DFT results

HSE gives RhNiCuSn (F-43m) a volume of 14 Å³ per atom.